We ran r2SCAN meta-GGA on SnPb₅SiO₈ [Imm2] and found that its cell volume (30 atoms) is 593.3 Å³.
When Lu₄PAsBiSb [P2/m] is calculated with MACE-MPA-0 (machine-learned potential), the cell volume (8 atoms) is 202.2 Å³.